DFT results

Task: estimate the PBE result for Na2CO3 (C2/m).
Answer: unit-cell volume (Z = 4) 288.0 Å³

Q: What does r2SCAN give for B2 RhGa?
A: The unit-cell volume is 27.08 Å³, the number of formula units Z is 1 and the volume per atom is 13.54 Å³.

Q: What does optB88-vdW give for La₂PdAl₆ (P3̄m1)?
A: The unit-cell volume (9 atoms) is 190.5 Å³.

Q: What does rev-vdW-DF2 give for In₂Ga₃AlSb₆ (P3m1)?
A: The unit-cell volume (Z = 1) is 379.1 Å³ and the volume per atom is 31.59 Å³.

Task: estimate the r2SCAN result for tetragonal Pr₄Ni₃O₁₀.
Answer: unit-cell volume 401.9 Å³, number of atoms in the cell 34 and volume per atom 11.82 Å³

Q: What does PET-MAD-S 1.6+D3(BJ) (machine-learned potential) give for C₄H₁₂F₄O₂Se₂Sn₂ (P1̄)?
A: The unit-cell volume is 307.0 Å³, the number of formula units Z is 1 and the volume per atom is 11.81 Å³.

Task: estimate the PET-OMat-S (machine-learned potential) result for Sc₂Co₃Al (P6₃/mmc).
Answer: unit-cell volume 171.0 Å³ and number of formula units Z 2

Task: estimate the r2SCAN result for TiZn₃ (P6₃/mmc).
Answer: unit-cell volume (Z = 2) 115.3 Å³

Q: What does PBEsol give for Hf₂ZrNbO₈ (P4̄m2)?
A: The unit-cell volume is 128.9 Å³ and the number of formula units Z is 1.

Task: estimate the MACE-MPA-0 (machine-learned potential) result for NaAuPbSe₂ (P2/c).
Answer: unit-cell volume (Z = 2) 284.6 Å³

Q: What does rev-vdW-DF2 give for Nb2AgTe4 (P3m1)?
A: The unit-cell volume is 180.3 Å³, the number of formula units Z is 1 and the volume per atom is 25.76 Å³.

Task: estimate the PBEsol result for NiAlGa (Amm2).
Answer: unit-cell volume (Z = 4) 177.7 Å³ and volume per atom 14.81 Å³